Calculated properties

When neodymium dihydroxychloride (Nd(OH)2Cl) (#11) is calculated with DFT (r2SCAN), the volume of the conventional unit cell is 152.5 Å³ and the number of formula units Z is 2.
We ran DFT (r2SCAN) on Na2Mg2NiGa4Al18Ti2O41 (Cm) and found that its volume of the conventional unit cell is 1407 Å³, its number of atoms in the cell is 140 and its volume per atom is 10.05 Å³.
We ran revPBE+D3 on rock-salt YbSe (Fm-3m) and found that its volume of the conventional unit cell (8 atoms) is 188.2 Å³ and its volume per atom is 23.52 Å³.
When intermetallic Hf3Sc3Ru4Ir2 (#123) is calculated with hybrid DFT (HSE06), the cell volume (12 atoms) is 199.3 Å³.
When Li2CaPuCl8 (lithium calcium plutonium chloride) (#2) is calculated with r²SCAN+rVV10, the cell volume V is 312.4 Å³ and the number of formula units Z is 1.
We ran DFT (PBEsol) on monoclinic ZrO2 (P21/c) and found that its cell volume V (12 atoms) is 139.5 Å³.
When intermetallic Co5Ni2 (#12) is calculated with EAM (force field), the volume of the unit cell (14 atoms) is 155.2 Å³.
When Ta3WC2 (P3m1) is calculated with PET-MAD-S 1.6 (machine-learned potential), the volume of the unit cell (6 atoms) is 80.63 Å³.
We ran MACE-MPA-0 (machine-learned potential) on intermetallic Pd3Al7 (#229) and found that its conventional cell volume (40 atoms) is 672.7 Å³ and its volume per atom is 16.82 Å³.
When SnSi9 (Imm2) is calculated with DFT (r2SCAN), the unit cell volume is 426.7 Å³ and the number of atoms in the cell is 20.
We ran DFT (PBE) on CSi2Sn (#42) and found that its unit cell volume (Z = 4) is 304.3 Å³.
We ran SOGGA on CaO8Se2Tl2 (#166) and found that its unit cell volume (hexagonal axes) is 601.9 Å³ and its number of atoms in the cell is 39.
When divanadium phosphide (V2P) (#58) is calculated with DFT (r2SCAN), the unit-cell volume (Z = 12) is 464.4 Å³.
We ran DFT (r2SCAN) on CrO2 (Pa-3) and found that its unit cell volume is 104.8 Å³, its number of formula units Z is 4 and its volume per atom is 8.730 Å³.
We ran DFT (LDA) on S4TeZn5 (#119) and found that its conventional cell volume is 403.8 Å³ and its number of formula units Z is 2.
We ran MACE-MPA-0 (machine-learned potential) on C15 Bi2Cs and found that its unit cell volume (Z = 8) is 940.5 Å³.
When Cd3Hg3S2Se4 (#156) is calculated with N12, the unit cell volume (12 atoms) is 333.2 Å³ and the volume per atom is 27.77 Å³.
We ran DFT (PBEsol) on BeZnS2 (beryllium zinc sulfide) (#115) and found that its unit-cell volume (Z = 1) is 66.40 Å³.
We ran DFT (PBEsol) on intermetallic Ti2NiAl9 (#2) and found that its unit cell volume (12 atoms) is 183.4 Å³ and its volume per atom is 15.28 Å³.
We ran DFT (r2SCAN) on TaV3C (tantalum vanadium carbide) (#12) and found that its conventional cell volume (20 atoms) is 258.6 Å³.
When Ta3MoW2Al2 (I4mm) is calculated with OFR2, the volume of the conventional unit cell is 260.6 Å³ and the number of atoms in the cell is 16.
We ran DFT (PBEsol) on Ag2MnN2 (P-3m1) and found that its volume of the conventional unit cell (Z = 1) is 57.64 Å³ and its volume per atom is 11.53 Å³.
We ran PET-OMat-S (machine-learned potential) on Cu2GeSe3 (Cc) and found that its conventional cell volume (Z = 4) is 535.1 Å³.
When In2GaAlAs4 (indium gallium aluminum arsenide) (#156) is calculated with DFT (PBE), the unit cell volume is 212.7 Å³, the number of formula units Z is 1 and the volume per atom is 26.58 Å³.